DFT results

K₂NiCoF₆ (No. 123) | DFT-PBE | formation energy: -2.20 eV per atom
Ru₂GeSi (No. 123) | DFT-PBEsol | formation energy: -0.50 eV per atom
LiPbBiF₈ (No. 82) | DFT-r2SCAN | formation energy: -2.47 eV per atom
ThBi₃Te (No. 129) | vdW-DF-cx | formation energy: -0.48 eV per atom
YPaAl2C3 (Cm) | DFT-r2SCAN | formation energy: -0.48 eV per atom
Sr₂Y₅As₅ (No. 139) | DFT-r2SCAN | formation energy: -1.49 eV per atom
Ce2ThO6 (P-3m1) | DFT-r2SCAN | formation energy: -3.87 eV per atom
Sr2OI2 (Ibam) | DFT-PBE | formation energy: -2.16 eV per atom
Ta₂SiTe₂ (No. 160) | DFT-PBEsol | formation energy: -0.27 eV per atom
ScPO4 (P6422) | DFT-r2SCAN | formation energy: -3.06 eV per atom
ThAsTe (No. 139) | r2SCAN+rVV10 | formation energy: -1.38 eV per atom
La2Tb3Mg3 (Pn-3m) | DFT-PBE | formation energy: -0.02 eV per atom
Be₄In₅Ir₃S₁₆ (No. 166) | r2SCANh | formation energy: -0.77 eV per atom
Sr₃Cu₂Cr₂O₅S₂ (No. 139) | DFT-r2SCAN | formation energy: -2.16 eV per atom
Ga₃Si₅P₂ (No. 160) | DFT-r2SCAN | formation energy: -0.15 eV per atom
PZO (No. 167) | DFT-r2SCAN | formation energy: -2.69 eV per atom